Computed values

At the r²SCAN level, NaHgTl2 (P4/mmm) shows a net moment of 0.00 μB/formula unit.
At the r2SCANh level, Cl4 Fe2 O1 (P-1, no. 2) shows a net moment of 0.00 μB/formula unit.
At the r²SCAN level, Ga8 Ir4 La1 Ru4 (I4/mmm, no. 139) shows a net moment of 0.00 μB/formula unit.
At the r²SCAN level, Sn5 Te8 Zn2 (R-3m, no. 166) shows a net moment of 0.00 μB/formula unit.